{"compound": "La4RhIrAu2", "space_group": "P2/m", "method": "DFT (r2SCAN)", "interband ε2 (3 eV)": 13, "interband ε2 (5 eV)": 6.8}
{"compound": "CrFeIr2", "space_group": "P4/mmm, no. 123", "method": "DFT (r2SCAN)", "interband ε2 (0.5 eV)": 45, "interband ε2 (0.75 eV)": 40, "interband ε2 (1 eV)": 43, "interband ε2 (1.25 eV)": 43, "interband ε2 (1.5 eV)": 52, "interband ε2 (2 eV)": 46}